First-principles data

Ba6Pt2Au(10-10) surface (P-31m), 20.5 Å film by PBEsol => electronic DOS in a window of about ±0.2 eV centered on the Fermi energy 0.715 states/eV per atom
Th2CoNi (P21/m) by r2SCAN => spectral width of the indefinite-permittivity range 0.00 eV, avg. Im ε_inter for λ from 800 to 2500 nm 37